Calculated properties

We ran r2SCAN+rVV10 shifted to the HSE06 gap on Pb2Br3Cl (C2/m) and found that its principal index of refraction at λ = 589 nm with vibration direction 16° from c is 2.22, its refractive index at 589 nm for light polarized along b is 2.26 and its RI at 589 nm (vibration direction 43° from a) is 2.29.